{"compound": "rhombohedral Zr2W3Cr", "space_group": "R-3m", "method": "DFT-r2SCAN", "conventional cell volume (hexagonal axes, Z = 3) [Å³]": 317.6}
{"compound": "Ti2Co", "space_group": "I4/mcm", "method": "DFT-r2SCAN", "unit cell volume [Å³]": 176.7, "number of atoms in the cell": 12}
{"compound": "trigonal NiCu3In2", "space_group": "P-3m1", "method": "DFT-PBEsol", "conventional cell volume [Å³]": 84.83, "number of formula units Z": 1, "volume per atom [Å³]": 14.14}
{"compound": "orthorhombic Zr2Ni3As3", "space_group": "Pnma", "method": "DFT-r2SCAN", "cell volume V [Å³]": 491.5, "number of atoms in the cell": 32}
{"compound": "orthorhombic Cs3OCl", "space_group": "Pnma", "method": "DFT-PBE", "cell volume V (20 atoms) [Å³]": 735.0}
{"compound": "hexagonal HfTiP", "space_group": "P-62m", "method": "PET-MAD-S 1.6 (machine-learned potential)", "unit-cell volume [Å³]": 144.5, "number of atoms in the cell": 9}
{"compound": "tetragonal Cu4As", "space_group": "I4/m", "method": "r²SCAN+D3(BJ)", "cell volume (10 atoms) [Å³]": 121.9}
{"compound": "rhombohedral Cr2FeCoO6", "space_group": "R3", "method": "SevenNet-0 (machine-learned potential)", "unit-cell volume (hexagonal axes) [Å³]": 308.7, "number of atoms in the cell": 30}
{"compound": "SnSi3", "space_group": "P3m1", "method": "BLYP", "unit cell volume (4 atoms) [Å³]": 101.2, "volume per atom [Å³]": 25.30}
{"compound": "triclinic AgAuHgSiSeTe3", "space_group": "P1", "method": "DFT-r2SCAN", "conventional cell volume [Å³]": 237.2, "number of atoms in the cell": 8}
{"compound": "monoclinic Cd3HgSe3Te", "space_group": "Cm", "method": "DFT-r2SCAN", "unit-cell volume [Å³]": 488.2, "number of formula units Z": 2}
{"compound": "rhombohedral Mg5Zn2O7", "space_group": "R-3m", "method": "rigid-ion Morse (force field)", "unit-cell volume (hexagonal axes) [Å³]": 394.3, "number of atoms in the cell": 42}